When Ni8AlAs2 (space group Immm) is calculated with r²SCAN, the electrons per atom (filled shells, Ni 3d) is 8.9, the band centre from the Fermi level (filled shells, Ni 3d) is -2.07 eV, the electrons per atom (filled shells, Al 3p) is 2.5, the band centre from the Fermi level (filled shells, Al 3p) is -4.17 eV, the electrons per atom (filled shells, As 4s) is 1.6 and the band centre from the Fermi level (filled shells, As 4s) is -12.91 eV. We ran r²SCAN on CrFeCoSi (space group F-43m) and found that its electrons per atom (filled shells, Cr 3d) is 5.2, its band centre from the Fermi level (filled shells, Cr 3d) is -2.33 eV, its electrons per atom (filled shells, Fe 3d) is 7.1, its band centre from the Fermi level (filled shells, Fe 3d) is -2.01 eV, its electrons per atom (filled shells, Co 3d) is 7.9 and its band centre from the Fermi level (filled shells, Co 3d) is -2.36 eV. We ran r²SCAN on trigonal Mg3Cu8Ag (space group No. 156) and found that its electrons per atom (filled shells, Cu 3d) is 9.8, its band centre from the Fermi level (filled shells, Cu 3d) is -3.09 eV, its electrons per atom (filled shells, Ag 4d) is 9.9 and its band centre from the Fermi level (filled shells, Ag 4d) is -5.13 eV. When tetragonal HfAgAu (space group No. 107) is calculated with r²SCAN, the electrons per atom (filled shells, Hf 5d) is 3.2, the band centre from the Fermi level (filled shells, Hf 5d) is -3.07 eV, the electrons per atom (filled shells, Ag 4d) is 9.7, the band centre from the Fermi level (filled shells, Ag 4d) is -5.96 eV, the electrons per atom (filled shells, Au 5d) is 9.5 and the band centre from the Fermi level (filled shells, Au 5d) is -5.72 eV. When tetragonal Ba2AgO2F2 (space group No. 139) is calculated with r²SCAN, the electrons per atom (filled shells, F 2p) is 5.8 and the band centre from the Fermi level (filled shells, F 2p) is -4.14 eV.